Calculated properties

crystal  symmetry  method  result
diaspore (AlO(OH))  -  r2SCAN  unit-cell volume (16 atoms) 117.8 Å³; volume per atom 7.360 Å³
stannite Ag2ZnSnS4  -  vdW-DF-cx  unit-cell volume 368.7 Å³; number of formula units Z 2
trigonal BaSi2  -  MS2  unit-cell volume (3 atoms) 75.97 Å³
silver gold antimonide (Ag2Au6Sb)  Cmmm, orthorhombic  r2SCAN  unit-cell volume 338.9 Å³; number of formula units Z 2